DFT results

With r2SCAN meta-GGA, we obtain for elpasolite Rb2KGaF6 in Fm-3m a formation energy of -3.07 eV/atom.
Calculations on C22H16N6O10Zn in P-1 with r²SCAN+rVV10 yield an electrons per atom (filled shells, Zn 3d) of 10, a band centre from the valence band top (filled shells, Zn 3d) of -4.40 eV, an electrons per atom (filled shells, C 2p) of 2.6, a band centre from the valence band top (filled shells, C 2p) of -4.94 eV, an electrons per atom (filled shells, O 2p) of 4.6 and a band centre from the valence band top (filled shells, O 2p) of -3.32 eV.
Calculations on Sn3Ge5Se2Te6 in Cm, no. 8 with PET-OMat-S (machine-learned potential) yield a shear modulus (Hill average) of 16.51 GPa, a Young's modulus (Hill average) of 41.54 GPa, a Poisson's ratio (Hill average) of 0.258, a longitudinal speed of sound in a polycrystal of 2.946 km/s, a transverse speed of sound in a polycrystal of 1.682 km/s and an elastic Debye temperature of 180.7 K.
With HSE06 + spin-orbit coupling, we obtain for electrons in Rb2Sn2O3 in R-3m a Seebeck coefficient at 900 K (doping 1e+18 per cm³) of -572 μV/K, a Seebeck coefficient at 900 K (doping 1e+19 per cm³) of -378 μV/K, a Seebeck coefficient at 900 K (doping 1e+20 per cm³) of -205 μV/K and a Seebeck coefficient at 900 K (doping 1e+21 per cm³) of -87 μV/K.